{"formula": "SrCaGe", "sg": "Pnma, No. 62", "case": "temp. 300 K", "xc": "r²SCAN", "lattice thermal conductivity [W/(m K)]": 1.8, "isotopically pure lattice thermal conductivity [W/(m K)]": 1.9, "lattice thermal conductivity in 100 nm grains [W/(m K)]": 1.4, "lattice thermal diffusivity [mm²/s]": 1.4, "isochoric heat capacity [MJ/(m³ K)]": 1.31, "heat capacity weighted anharmonic linewidth percent of frequency": 1.5}
{"formula": "Sr2MnWO6", "sg": "P21/c", "case": "at 600 K", "xc": "r²SCAN+U", "lattice thermal conductivity [W/(m K)]": 1.7, "isotopically pure lattice thermal conductivity [W/(m K)]": 1.7, "lattice thermal conductivity in 100 nm grains [W/(m K)]": 1.5, "lattice thermal diffusivity [mm²/s]": 0.58, "isochoric heat capacity [MJ/(m³ K)]": 3.00, "heat capacity weighted anharmonic linewidth percent of frequency": 7.6}
{"formula": "ordered Mg2Ge0.5Si0.5", "sg": "R-3m, No. 166", "case": "temp. 300 K", "xc": "r²SCAN", "lattice thermal conductivity [W/(m K)]": 6.9, "isotopically pure lattice thermal conductivity [W/(m K)]": 7.2, "lattice thermal conductivity in 100 nm grains [W/(m K)]": 4.8, "lattice thermal diffusivity [mm²/s]": 3.9, "isochoric heat capacity [MJ/(m³ K)]": 1.77, "heat capacity weighted anharmonic linewidth percent of frequency": 1.3}
{"formula": "GeIrSe", "sg": "P2_1, No. 4", "case": "temp. 600 K", "xc": "r²SCAN", "lattice thermal conductivity (a) [W/(m K)]": 8.2, "lattice thermal conductivity (b) [W/(m K)]": 8.8, "lattice thermal conductivity (c) [W/(m K)]": 8.8}